DFT results

r2SCAN+U+rVV10 predicts that RbPbCoCl<sub>5</sub> [#15] has an electron density-of-states effective mass of 10 mₑ, a N<sub>C</sub> (300 K) of 7.9e+20 per cm³, an E(next same-spin CB) − E(lowest CB) of 0.01 eV, a hole effective mass m<sub>h</sub>* of 2.2 mₑ, an effective hole mass for density of states calculations of 3.6 mₑ and a 300 K effective density of valence-band states N<sub>V</sub> of 1.7e+20 per cm³.
r²SCAN predicts that Chevrel-phase BaMo<sub>6</sub>S<sub>8</sub> has an abs(C<sub>Q</sub>) for Mo of 1.31 MHz and a maximum molybdenum nuclear quadrupole resonance (NQR) frequency of 0.382 MHz.
r2SCAN+rVV10 predicts that a (110)-oriented surface of AgNb<sub>2</sub>PS<sub>10</sub> [#15] (S termination above AgS<sub>3</sub>, P, Ag and S) has a surface energy of 0.2 J m⁻².
r²SCAN gives monoclinic Rb<sub>2</sub>MoO<sub>4</sub> an E above hull of 0.0 meV per atom, a cohesive energy (E<sub>coh</sub>) of 4.92 eV per atom and a calculated density of 3.88 g/cm^3. In experiments on it, the density is 3.877 g/cm³ (I, monoclinic, X-ray powder diffraction).
r2SCAN shifted to the HSE06 gap predicts that aluminate sodalite Ca<sub>4</sub>Al<sub>6</sub>O<sub>12</sub>Te has a n<sub>∞</sub> of 1.71, an optical permittivity ε<sub>opt</sub> of 2.91, a refractive index n (λ = 589 nm) of 1.75, a V<sub>d</sub> of 26, a direct optical absorption onset E<sub>onset</sub> at 1 μm⁻¹ of 4.21 eV and a calculated absorption onset energy minus bandgap of 0.03 eV.
HSE06 predicts that UAuC2 [P4/nmm] has a DOS near E<sub>F</sub> (about ±0.2 eV) of 0.368 states/eV per atom, a spin polarization ratio near the Fermi energy of 20.09 % and a maximum atom-resolved spin moment of 1.747 μB.
r²SCAN gives CaHg2O3 [Cmcm] an E<sub>form</sub> of -1.4 eV per atom.
WC predicts that a (010)-oriented surface of ZnWO<sub>4</sub> [#14] (4.7 Å slab) has a calculated direct band gap of 3.027 eV.
r²SCAN predicts that NiZr<sub>2</sub>S<sub>4</sub> [#8] (calculated at 600 K) has a 50% quantile of the κ<sub>L</sub>-weighted phonon frequency distribution for a 100 nm grain size of 66 cm⁻¹ and a 90% quantile of the κ<sub>L</sub>-weighted phonon frequency distribution for a 100 nm grain size of 125 cm⁻¹.
HSE06 gives KCuZnTe<sub>2</sub> [#119] a volume of 28 A^3/atom.
r²SCAN gives V<sub>5</sub>Al [#65] a maximum distance from Al to its first-shell neighbors of 3.048 Å.
r²SCAN gives Zn2Ti3O8 [R-3m] an E above hull of 92 meV per atom, a cohesive energy (E<sub>coh</sub>) of 5.79 eV per atom and a calculated density of 4.61 g/cm^3. When ZnTi1.5O4 (alloy, spinel, Fd-3m) is measured, the density is 4.52 g/cm³ (X-ray density).
r²SCAN gives Ba<sub>2</sub>Pd<sub>2</sub>Sn [#71] an EFG tensor eigenvalue V<sub>zz</sub> for Ba of -9.81 ×10²¹ V/m², a Ba-site field-gradient asymmetry parameter of 0.59, an abs(C<sub>Q</sub>) for Ba of 56.0 MHz, a maximum barium nuclear quadrupole resonance (NQR) frequency of 29.6 MHz, an EFG tensor eigenvalue V<sub>zz</sub> for Pd of 9.94 ×10²¹ V/m² and a Pd-site field-gradient asymmetry parameter of 0.36.
PBEsol gives In<sub>2</sub>Zr<sub>2</sub>Se<sub>3</sub>S<sub>3</sub> [#6] (remark: without LO-TO splitting) an ω<sub>max</sub>(Γ) of 279 cm⁻¹.
r2SCAN+U predicts that perovskite KVF<sub>3</sub> (remark: without LO-TO splitting) has an ω<sub>max</sub>(Γ) of 479 cm⁻¹.
r2SCAN+rVV10 gives RbI<sub>2</sub>Br [#8] an electron effective mass m<sub>e</sub>* at 12° to [101] of 0.36 mₑ, an effective electron mass in the b direction of 2.7 mₑ and an electron effective mass m<sub>e</sub>* at 20° to [10−1] of 4.9 mₑ.